crystal & space group & theory & theoretical bandgap [eV] & measured \\
\hline
cubic PY & Fm-3m & hybrid DFT (HSE06) & 0.0 & band gap = 1.0 eV \\